First-principles data

BaAu2GeSe2S2 (C2) by r²SCAN+rVV10 -> mean Bader charge (Ba) 1.54 e, mean Bader charge (Au) 0.02 e, mean Bader charge (Ge) 1.20 e, mean Bader charge (Se) -0.62 e, mean Bader charge (S) -0.77 e